| crystal | space group | method | remark | result |
|---|---|---|---|---|
| Co2FeMn | P4/mmm, #123 | r2SCAN meta-GGA | - | elongation of the equilibrium morphology 1.04; equilibrium morphology flatness 1; mean surface energy of the equilibrium morphology 2.67 J/m2; formation energy ΔEf for a 5 nm crystallite 0.032 eV atom⁻¹; sphericity of the Wulff shape 0.98 |
| Li2S3Sn | C2/c, #15 | r2SCAN+rVV10 | - | elongation of the equilibrium morphology 1; equilibrium morphology flatness 1.11; fraction of the Wulff shape covered by the predominant {hkl} family 41 %; mean surface energy of the equilibrium morphology 0.548 J/m2; formation energy ΔEf for a 5 nm crystallite -0.986 eV atom⁻¹; sphericity of the Wulff shape 0.90 |
| As2Rh2Tl | P4/nmm, #129 | r2SCAN meta-GGA | with most of the surface rearranged | elongation of the equilibrium morphology 1; equilibrium morphology flatness 1.65; {001} Wulff area fraction 21 % |
| I4Li2Sr | C2/m, #12 | r2SCAN+rVV10 | - | elongation of the equilibrium morphology 1.031; equilibrium morphology flatness 1.63; fraction of the Wulff shape covered by the predominant {hkl} family 27 %; mean surface energy of the equilibrium morphology 0.21 J/m2; formation energy ΔEf for a 5 nm crystallite -1.522 eV atom⁻¹; sphericity of the Wulff shape 0.89 |